yttrium telluride Y3Te4 (space group No. 160); r2SCAN; width of the energy window where the principal components of Re ε differ in sign: 0.46 eV; C*: 10; CIELAB L*: 61; color coordinate a*: 1; b* value: -10; lowest principal plasma energy: 0.19 eV